Computed values

crystal	space group	case	functional	result
MnMo2O8	P-1, #2	-	r2SCAN+U+rVV10	constant-volume heat capacity at 50 K 26 J/(mol K); constant-volume heat capacity at 100 K 75 J/(mol K); constant-volume heat capacity at 200 K 150 J/(mol K); constant-volume heat capacity at 298 K 194 J/(mol K); constant-volume heat capacity at 600 K 246 J/(mol K); constant-volume heat capacity at 1000 K 263 J/(mol K)
Ni2AuSn	Pmmn, #59	-	r2SCAN meta-GGA	distance to the convex hull 76 meV per atom; energy of cohesion 4.06 eV per atom; D(EF) 0.51 per eV per atom; bare Sommerfeld coefficient 4.80 mJ/(mol K²); theoretical density 12.46 g/cm^3; SOC-corrected formation energy -0.068 eV per atom
L10 VIr(101) slab	P4/mmm, #123	4.4 Å film	PBEsol+DMFT	Sommerfeld constant 10.074 mJ/(mol K²)
MgCo5Zn7	Imm2, #44	-	r2SCAN meta-GGA	distance to the convex hull 45 meV per atom; energy of cohesion 2.78 eV per atom; D(EF) 0.30 per eV per atom; bare Sommerfeld coefficient 9.1 mJ/(mol K²); theoretical density 7.40 g/cm^3
Cu2Zn6Al	C2/m, #12	-	r2SCAN meta-GGA	distance to the convex hull 53 meV per atom; energy of cohesion 2.29 eV per atom; D(EF) 0.23 per eV per atom; bare Sommerfeld coefficient 4.86 mJ/(mol K²); theoretical density 7.24 g/cm^3
EuPdGe3	I4mm, #107	-	r2SCAN meta-GGA	distance to the convex hull 0.0 meV per atom; energy of cohesion 4.18 eV per atom; D(EF) 0.41 per eV per atom; bare Sommerfeld coefficient 4.85 mJ/(mol K²); theoretical density 7.87 g/cm^3
LaYIrO5	P4/m, #83	-	PET-OMat, harmonic, on a structure that the potential relaxed and DFT didn't	MLIP ratio of the top to the bottom of the first phonon gap (1 if gapless) 1.05; ZPE (MLIP) 55.3 meV per atom; harmonic lattice entropy at 298 K from ML force field phonons 186.4 J/(mol K)
Sc2Ru4Ga3	C2/m, #12	-	r2SCAN meta-GGA	distance to the convex hull 43 meV per atom; energy of cohesion 5.14 eV per atom; D(EF) 0.35 per eV per atom; bare Sommerfeld coefficient 7.38 mJ/(mol K²); theoretical density 8.58 g/cm^3
Sc3CoAg2	P4/mmm, #123	-	PBEsol+DMFT	Sommerfeld constant 15.084 mJ/(mol K²)
Cr2Te	Cmcm, #63	-	PBEsol+DMFT	Sommerfeld constant 10.134 mJ/(mol K²)
LaIn2Ga2	I4/mmm, #139	-	r2SCAN meta-GGA	distance to the convex hull 53 meV per atom; energy of cohesion 3.36 eV per atom; D(EF) 0.40 per eV per atom; bare Sommerfeld coefficient 4.75 mJ/(mol K²); theoretical density 7.12 g/cm^3
CaMg9Au3	C2/m, #12	-	r2SCAN meta-GGA	distance to the convex hull 81 meV per atom; energy of cohesion 2.48 eV per atom; D(EF) 0.41 per eV per atom; bare Sommerfeld coefficient 12.6 mJ/(mol K²); theoretical density 5.18 g/cm^3; SOC-corrected formation energy -0.360 eV per atom